Computed values

compound	space group	system	method	remark	result
Mg2NbO6Sc	Fm-3m	-	HSE06	-	computed lowest direct bandgap 2.449 eV
BiLaO4	I4_1/a	-	r2SCAN	-	average volume per atom 15.0 A^3/atom
BiO2S3SbSr2	Cm	-	HSE06	-	enthalpy of mixing ΔH_mix from the C2/m end members Sr2Sb2O2S3 and Sr2Bi2O2S3 -0.060 meV per atom
Ge2PrRu2	I4/mmm	-	r2SCAN	-	high-energy cut-off of the phonon spectrum 35 meV
AsTiZr	I4/mmm	external pressure of 15 GPa	r2SCAN	-	density of states within about 0.2 eV of the Fermi energy 0.445 states/eV per atom
BiLiS2	I4_1/amd	-	r2SCAN+rVV10	-	shear modulus 37 GPa; elastic modulus (E) 91 GPa
trigonal Te	-	substitutional As atom	r2SCAN+rVV10 with HSE06 band edges	-	E(-/0) - E_VBM 0.00 eV; E_CBM - E(-/0) 0.60 eV
LaPtI	P-3m1	+2.25% biaxial strain in the (0001) plane, other dimensions held	r2SCAN+D3(BJ)	-	lowest optical phonon frequency at Γ (imaginary shown as negative) 38.68 cm^-1
BaGeO8S2	R-3m	-	r2SCAN	-	energy above the convex hull 104 meV per atom; cohesive energy of the solid 4.73 eV atom⁻¹; density 4.29 g/cm^3
LaO6Ra2Sb	R-3	keeping the Ra2LaBiO6 lattice	r2SCAN	doubtful	computed electronic band gap 4.07 eV
Ca3Si8P14	P21/c	(010) surface, ending in Ca over P, from the bulk band edges	r2SCAN	-	conduction band minimum below the vacuum level 2.85 eV
AgBaScSe3	Cmcm	-	r2SCAN+rVV10	-	energy offset between the first and second valence bands 0.04 eV